Computed values

Formula  Space group  System  Method  Result
GdRh3B2  P6/mmm  (0001) surface, ending in half a plane of Rh over GdB2  DFT (r2SCAN)  Gd magnetic moment (topmost sites, within atomic spheres) 7.01 Bohr magnetons
tetragonal Cl4 Gd1 Li1 (001) surface  I4_1/a  2 Cl termination above LiGd  DFT (r2SCAN)  Gd magnetic moment (topmost sites, within atomic spheres) 6.94 Bohr magnetons
orthorhombic Al7 Fe2 La1 Mg1 (100) surface  Pbam  Al termination above Mg  DFT (r2SCAN)  Fe magnetic moment (topmost sites, within atomic spheres) 2.10 Bohr magnetons
inverse spinel CuGa2O4 (001) surface  Imma  a half-occupied layer of Ga termination above 2 O  DFT (r2SCAN)  Cu magnetic moment (topmost sites, within atomic spheres) 0.66 Bohr magnetons
ziesite (Cu2V2O7)  -  (011) surface, O termination above O and 3 O  DFT (r2SCAN)  Cu magnetic moment (topmost sites, within atomic spheres) 0.59 Bohr magnetons
Nb4CrSi3  I4/mcm  (100) surface, ending in Nb over Si  DFT (r2SCAN)  Cr magnetic moment (topmost sites, within atomic spheres) 2.64 Bohr magnetons
triclinic C2 Co1 O6 Sr1 (10-2) surface  P-1  O termination above O and SrCoC2O2  r²SCAN+U  Co magnetic moment (topmost sites, within atomic spheres) 2.60 Bohr magnetons
triclinic C10H8CoN8O2 (100) surface  P-1  a half-occupied layer of O2H2 termination above a half-occupied layer of H, CNH2 (out of C2N2H2), a half-occupied layer of C, H, CN (out of C2N2H2), a half-occupied layer of H, H, a half-occupied layer of O2H2 and N  r²SCAN+rVV10  Co magnetic moment (topmost sites, within atomic spheres) 2.49 Bohr magnetons